Within optPBE-vdW, CrFe6Mo2Si3 [Immm] (remark: doubtful: it includes the strain energy of another functional's geometry) is found to have an excess enthalpy over a mechanical mixture of Fm-3m CrFe2Si and Fm-3m MoFe2Si of 2.118 meV/atom.